First-principles data

crystal & space group & system & functional & minimum optical phonon frequency ω$_{min}$ at the Γ point (imaginary modes negative) [cm^-1] \\
\hline
trigonal Pb$_{2}$Be$_{4}$S$_{3}$Se$_{3}$ & P3m1, no. 156 & - & r2SCAN & -31.66 \\
rhombohedral Ge$_{6}$SiC & R3m, no. 160 & +0.5% [0001] uniaxial strain & r2SCAN & 59.80 \\